Crystal; Symmetry; measured; Theory; S_vib(50 K) [J/(mol K)]; S_vib(100 K) [J/(mol K)]; S_vib(200 K) [J/(mol K)]; S_vib(298 K) [J/(mol K)]; S_vib(600 K) [J/(mol K)]; S_vib(1000 K) [J/(mol K)]
ZnMnAl4Se8; C2, #5; -; DFT-r2SCAN; 57; 162; 333; 455; 687; 862
copper germanium sulfide (Cu2GeS3); Cmc21, #36; Cu2GeS3 (Cc): standard entropy 190.3 J/(mol K) (298 K, EMF); DFT-r2SCAN; 19.8; 60.0; 130.8; 182.4; 281.4; 356.4
MgAl2Te4; I-4, #82; -; r2SCAN+rVV10; 45.5; 106.4; 197.4; 260.4; 377.3; 465.5
CeFeGe3; I4mm, #107; -; DFT-r2SCAN; 18.5; 61.5; 129.5; 175.5; 260.0; 323.0
Ba7Ti2Nb4O21; R-3m, #166; -; DFT-r2SCAN; 61; 218; 527; 779; 1302; 1717
MnGa2WO8; Cmmm, #65; -; r2SCAN+U; 11; 43; 125; 202; 376; 520
MgCr5Se8; F-43m, #216; -; DFT-r2SCAN; 50; 154; 336; 462; 697; 874
ordered Ba0.25Sr0.75S; Cmmm, #65; -; r2SCAN+rVV10; 7.2; 24.2; 51.6; 70.0; 104.0; 129.2
La2YScO6; P21/c, #14; -; DFT-r2SCAN; 17; 62; 154; 231; 388; 511
Cs2MgCl4; Pnma, #62; -; r2SCAN+rVV10; 74.9; 153.3; 253.4; 317.1; 436.1; 524.3
RbKZn2Sb2; P-3m1, #164; -; r2SCAN+rVV10; 48.6; 117.0; 208.2; 265.8; 368.4; 444.6
Ga3AsTeSe2; Cm, #8; -; r2SCAN+rVV10; 37.1; 98.0; 192.5; 256.9; 375.2; 463.4
Sn2SeS3; Cm; -; r2SCAN+rVV10; 21.6; 62.4; 136.2; 189.0; 288.6; 364.2
Gd2TeS2; P-3m1, #164; -; r2SCAN+rVV10; 27.0; 72.0; 140.0; 185.5; 270.0; 333.0
Ba4HfO6; R-3c; -; DFT-r2SCAN; 41; 114; 238; 329; 508; 645
AgMg2WO6; P1; -; DFT-r2SCAN; 13; 47; 126; 195; 345; 466
HfAuAl; F-43m; -; DFT-r2SCAN; 10.5; 34.2; 73.2; 100.2; 150.9; 188.7
BaCr2O4; Pmmn, #59; -; r2SCAN+U; 9.8; 30.8; 81.9; 128.8; 233.8; 319.2
YRu4Sn6; I-42m, #121; -; DFT-r2SCAN; 50; 151; 305; 407; 594; 733
Rb2Si2S5; C2/c, #15; -; r2SCAN+rVV10; 46.8; 113.4; 214.2; 287.1; 431.1; 542.7
lithium orthotantalate (Li3TaO4); C2/m, #12; -; DFT-r2SCAN; 8.0; 27.2; 83.2; 136.0; 254.4; 352.0
BaMnP2O7; P21/c, #14; -; r2SCAN+U; 20; 64; 146; 212; 363; 491
CaSn; Cmcm, #63; standard entropy 70.7 J/(mol K) (298 K); DFT-r2SCAN; 11.0; 31.8; 61.4; 80.4; 114.8; 140.0
GdY3O6; C2, #5; -; DFT-r2SCAN; 11; 46; 132; 206; 362; 485